Calculated properties

ZnBaCl4 (Pbcn), free holes by HSE06 + spin-orbit coupling -> Seebeck coefficient at 900 K and a carrier concentration of 1e+18 cm⁻³ 797 uV/K, Seebeck coefficient at 900 K and a carrier concentration of 1e+19 cm⁻³ 599 uV/K, Seebeck coefficient at 900 K and a carrier concentration of 1e+20 cm⁻³ 402 uV/K, Seebeck coefficient at 900 K and a carrier concentration of 1e+21 cm⁻³ 214 uV/K
HfGeSi (Cmcm) by DFT-r2SCAN -> elastic modulus c11 243 GPa, elastic modulus c12 75.6 GPa, elastic modulus c13 87.7 GPa, elastic modulus c22 171 GPa, elastic modulus c23 79.3 GPa, elastic modulus c33 274 GPa
AlNiSr2 (R3m) by DFT-r2SCAN -> lowest optical phonon frequency at Γ (imaginary shown as negative) 65.20 cm-1
Zn2PtMgAc (Imm2) by DFT-r2SCAN -> plasma frequency ωp 5.27 eV, rms band velocity at the Fermi level 6.60 ×10⁵ m/s, product of resistivity and mean free path 12.0 ×10⁻¹⁶ Ω m², minimum plasma frequency 4.84 eV, Drude plasma energy (maximum over directions) 5.54 eV, ρλ along the most favorable axis 10.6 ×10⁻¹⁶ Ω m²
CoSbS (P2_13) by DFT-r2SCAN -> bulk modulus 119 GPa
ScBiCa2O6 (P2_1/c) by DFT-r2SCAN -> K/G 1.81, speed of sound (longitudinal) 6.75 km/s, shear sound velocity 3.80 km/s, average speed of sound 4.23 km/s, Debye temperature (ΘD) 538 K, minimum lattice thermal conductivity 1.5 W/m·K
MoSn2F8 (P-1) by r2SCAN+U+rVV10 -> maximum phonon frequency 642 cm-1, frequency of the highest longitudinal optical (LO) mode at the Γ point 642 cm-1, mean phonon frequency 240 cm-1, Debye temp. (from avg. phonon frequency) 460 K, width of the widest forbidden frequency range between phonon bands 82 cm-1, vibrational zero-point energy 44.6 meV atom⁻¹
SnCr5S8 (Cm) by DFT-r2SCAN -> largest local spin moment inside an integration sphere 2.83 μB